{"formula": "Al₂Pd", "sg": "I4/mmm", "xc": "r²SCAN", "net magnetic moment per formula unit [μB]": 0.00}